tetragonal PbSn$_{2}$Cd$_{2}$Te$_{5}$ (lead tin cadmium telluride) in I4mm, no. 107 was studied in PET-OMat-S (machine-learned potential), where its unit-cell volume (Z = 2) equals 636.5 Å³. Within hybrid DFT (HSE06), rhombohedral Ni$_{3}$Zn$_{3}$Ge (nickel zinc germanide) in R-3m, no. 166 is found to have a cell volume V (hexagonal axes) of 276.7 Å³, a number of formula units Z of 3 and a volume per atom of 13.18 Å³. Within hybrid DFT (HSE06), cubic HfOS in P2$_{1}$3, no. 198 is found to have a unit cell volume of 183.0 Å³, a number of formula units Z of 4 and a volume per atom of 15.25 Å³. Within PET-OMat-S (machine-learned potential), tetragonal Zn$_{3}$SnS$_{4}$ (zinc tin sulfide) in I-42m, no. 121 is found to have a volume of the unit cell (Z = 2) of 371.5 Å³ and a volume per atom of 23.22 Å³. orthorhombic Rb$_{2}$P$_{3}$ (rubidium phosphide) in Fddd, no. 70 was studied in r²SCAN+rVV10, where its volume of the unit cell (80 atoms) equals 2502 Å³. tetragonal PbTiO3 in P4mm was studied in PET-OMat-S (machine-learned potential) (remark: doubtful: it relaxed to a cell whose proportions differ from the given one's by over 8%), where its unit-cell volume equals 70.22 Å³ and its number of formula units Z equals 1. Within DFT (PBEsol), monoclinic HgCd$_{4}$SeTe$_{4}$ in Cm, no. 8 is found to have a cell volume V of 655.5 Å³ and a number of formula units Z of 2. Within DFT (r2SCAN), Cs2NaAgF6 in Fm-3m is found to have a volume of the conventional unit cell of 692.0 Å³, a number of atoms in the cell of 40 and a volume per atom of 17.30 Å³. trigonal V$_{18}$CuNi$_{2}$P$_{3}$ (vanadium copper nickel phosphide) in P3, no. 143 was studied in DFT (r2SCAN), where its unit cell volume (24 atoms) equals 297.9 Å³ and its volume per atom equals 12.41 Å³. Within r²SCAN+rVV10, monoclinic intermetallic SrLa$_{5}$Bi$_{6}$ in C2/m, no. 12 is found to have a cell volume (24 atoms) of 882.0 Å³. Within DFT (r2SCAN), AlPS2Se2 in C2 is found to have a unit cell volume (12 atoms) of 298.3 Å³. Hg4OTe3 in P3m1 was studied in DFT (PBEsol), where its unit cell volume equals 239.7 Å³, its number of formula units Z equals 1 and its volume per atom equals 29.97 Å³. RhGeTe in Pbca was studied in DFT (r2SCAN), where its unit cell volume (24 atoms) equals 476.6 Å³. orthorhombic AgTa$_{3}$O$_{8}$ (silver tantalum oxide) in Ibam, no. 72 was studied in hybrid DFT (HSE06), where its cell volume equals 531.4 Å³ and its number of formula units Z equals 4. Within r²SCAN+U, monoclinic AgCuFeF$_{6}$ (silver copper iron fluoride) in C2/c, no. 15 is found to have a cell volume V (36 atoms) of 496.1 Å³ and a volume per atom of 13.78 Å³. Within DFT-LDA, hexagonal intermetallic Ti$_{2}$Ga in P6$_{3}$/mmc, no. 194 is found to have a unit cell volume of 90.28 Å³, a number of formula units Z of 2 and a volume per atom of 15.05 Å³.